Task: estimate the r2SCAN meta-GGA result for orthorhombic Cr5MnIr6 (Immm, No. 71).
Answer: electrons per atom (filled shells, Cr 3d) 5.0, band centre from the Fermi level (filled shells, Cr 3d) -2.04 eV, electrons per atom (filled shells, Mn 3d) 5.6, band centre from the Fermi level (filled shells, Mn 3d) -2.79 eV, electrons per atom (filled shells, Ir 5d) 7.9 and band centre from the Fermi level (filled shells, Ir 5d) -3.23 eV

Q: What does r2SCAN + spin-orbit coupling give for monoclinic PdS2O7 (P21/c, No. 14)?
A: The valence spin splitting is 0.00 meV, the valence spin splitting coefficient α is 0.00 eV Å, the conduction spin splitting is 0.00 meV and the conduction spin splitting coefficient α is 0.00 eV Å.

Task: estimate the r2SCAN+rVV10 result for monoclinic Rb3LaPu2S6 (C2/m, No. 12).
Answer: net moment 0.8 μB per atom

Task: estimate the r2SCAN with HSE06 band edges result for a native F interstitial (F_i) in beta-YF3 (under the most favorable growth conditions for the defect).
Answer: formation energy with Fermi level in mid gap 0.38 eV